Simulation summary

rev-vdW-DF2 run on VSe2 (R3m), at 0.5 GPa finished: magnetic moment per atom = 0.27 Bohr magnetons per atom
r2SCAN meta-GGA run on Hf8N5 (P-4m2) finished: magnetic moment per atom = 0.00 Bohr magnetons per atom
HSE06 hybrid DFT run on vacancy-ordered double perovskite K2OsBr6, +1% uniaxial strain along [111] finished: magnetic moment per atom = 0.22 Bohr magnetons per atom
r2SCAN meta-GGA run on CsCl-type MnNi finished: magnetic moment per atom = 2.40 Bohr magnetons per atom
OFR2 run on MnB4 (Immm, orthorhombic), +0.5% biaxial strain in the (001) plane finished: magnetic moment per atom = 0.12 Bohr magnetons per atom
HSE06 hybrid DFT run on Cr3Te2Se2 (C2/m, monoclinic), spins alternating (010) planes finished: magnetic moment per atom = 0.00 Bohr magnetons per atom
DFT-LDA run on Ti6CuTe2, (10-10) film, about 12 Å thick (on the ordered crystal's own axes), with Hf for the outermost Ti finished: magnetic moment per atom = 0.00 Bohr magnetons per atom
DFT (PBEsol) run on Ni7Pb (Fm-3m, cubic) finished: magnetic moment per atom = 0.31 Bohr magnetons per atom
HSE06 hybrid DFT run on cubic EuF2 (remark: the magnetic order is undecided) finished: magnetic moment per atom = 0.00 Bohr magnetons per atom
r2SCAN+rVV10 run on SbCr2AlO6 (R3, rhombohedral) finished: magnetic moment per atom = 0.60 Bohr magnetons per atom
r2SCAN meta-GGA run on LuUCu4Si4 (P4/mmm, tetragonal) finished: magnetic moment per atom = 0.00 Bohr magnetons per atom
r2SCAN+U run on Rb2FeF5 (P4/mmm, tetragonal) finished: magnetic moment per atom = 0.00 Bohr magnetons per atom
r2SCAN meta-GGA run on TiCo6Ga5 (Cmmm, orthorhombic) finished: magnetic moment per atom = 0.00 Bohr magnetons per atom
r2SCAN meta-GGA run on Mn2AgZn9 (P4/mmm, tetragonal) finished: magnetic moment per atom = 0.00 Bohr magnetons per atom
r2SCAN meta-GGA run on Mn3Al4Si2 (C2, monoclinic) finished: magnetic moment per atom = 0.08 Bohr magnetons per atom
r2SCAN meta-GGA run on Ni6Pd2N (Fm-3m) finished: magnetic moment per atom = 0.50 Bohr magnetons per atom
r2SCAN+rVV10 run on Y8CN3 (R-3m, rhombohedral) finished: magnetic moment per atom = 0.00 Bohr magnetons per atom
DFT-LDA run on Fe2P2N3Br3 (P1, triclinic) finished: magnetic moment per atom = 0.00 Bohr magnetons per atom
r2SCAN meta-GGA run on Sc4SeS4 (C2/m, monoclinic) finished: magnetic moment per atom = 0.00 Bohr magnetons per atom
rev-vdW-DF2+SOC run on Mn3CoGa4 (P4/mmm, tetragonal) finished: magnetic moment per atom = 0.88 Bohr magnetons per atom
r2SCAN meta-GGA run on UZrIr6 (P4/mmm, tetragonal) finished: magnetic moment per atom = 0.00 Bohr magnetons per atom
r2SCAN meta-GGA run on Ce2TaS6 (P21/c) finished: magnetic moment per atom = 0.11 Bohr magnetons per atom
HSE06+D3 run on NiCl2 (P-3m1, trigonal) finished: magnetic moment per atom = 0.00 Bohr magnetons per atom
r2SCAN+rVV10 run on RbCdNpTe3 (P2_1/m, monoclinic) finished: magnetic moment per atom = 0.67 Bohr magnetons per atom
r2SCAN meta-GGA run on Sc7NCl12 (R-3, rhombohedral) finished: magnetic moment per atom = 0.00 Bohr magnetons per atom
r2SCAN meta-GGA run on In8IrO8 (Fm-3m, cubic) finished: magnetic moment per atom = 0.06 Bohr magnetons per atom
rev-vdW-DF2 run on HgCr2S4 (Fd-3m, cubic) finished: magnetic moment per atom = 0.86 Bohr magnetons per atom; vs experimental value: saturation moment per atom 0.78 μB (spinel, in a saturating field, metamagnetic, spiral order in zero field)
r2SCAN meta-GGA run on LaRu2Si (Cmcm, orthorhombic) finished: magnetic moment per atom = 0.00 Bohr magnetons per atom
r2SCAN meta-GGA run on Mn4Co8Ga3Si (R-3m, rhombohedral) finished: magnetic moment per atom = 1.11 Bohr magnetons per atom
r2SCAN+U run on CaFe2O3 (Pmmn, orthorhombic) finished: magnetic moment per atom = 0.00 Bohr magnetons per atom
r2SCAN+rVV10 run on BaCaLuSn2Se (Pmmn, orthorhombic) finished: magnetic moment per atom = 0.00 Bohr magnetons per atom
r2SCAN meta-GGA run on ordered Mg0.125Zn0.875Se (F-43m, cubic) finished: magnetic moment per atom = 0.00 Bohr magnetons per atom